DFT results

K4(H3AsO4)(HSO4)2(SO4) in P-1 / r2SCAN / energy above hull: 0.0 meV/atom / cohesive energy: 4.11 eV/atom / density: 2.47 g/cm³
AuAgBa4O6 in Cmcm / r2SCAN / energy above hull: 0.0 meV/atom / cohesive energy: 4.72 eV/atom / density: 7.17 g/cm³ / formation energy with spin-orbit coupling: -2.101 eV/atom